DFT results

When cubic La12Co6Tl (Im-3, no. 204) is calculated with r2SCAN (remark: the magnetic order is undecided), the total magnetic moment per formula unit is 0.68 μB.